At the r²SCAN level, Co3Sc2Zn (P63/mmc, hexagonal) shows a number of electrons in occupied 3d states per Sc atom of 2.0, a DOS-weighted average of E − E_F over occupied Sc 3d states of -2.06 eV, a number of electrons in occupied 3d states per Co atom of 7.8, a DOS-weighted average of E − E_F over occupied Co 3d states of -2.58 eV, a number of electrons in occupied 3d states per Zn atom of 9.9 and a DOS-weighted average of E − E_F over occupied Zn 3d states of -7.51 eV.
According to r²SCAN, Mg11Ir4In9 (Cmmm) has a plasma energy ħω_p of 4.03 eV, a r.m.s. Fermi speed of 6.14 ×10⁵ m/s, a ρ_0 × λ of 19.8 ×10⁻¹⁶ Ω m², a plasma frequency along the direction where it is lowest of 3.67 eV, an ω_p,max of 4.28 eV and a resistivity–mean free path product along the best axis of 17.7 ×10⁻¹⁶ Ω m².
According to r²SCAN, MgPtSi (Pnma) has a real part of the dielectric function at 633 nm of -6.4 and an ε_2 at 633 nm of 19.
According to HSE06 + SOC, holes in BiInS3 (Pnma) has a thermopower S with 1e+18 carriers/cm³ at 900 K of 804 μV/K, a thermopower S with 1e+19 carriers/cm³ at 900 K of 606 μV/K, a thermopower S with 1e+20 carriers/cm³ at 900 K of 408 μV/K and a thermopower S with 1e+21 carriers/cm³ at 900 K of 218 μV/K.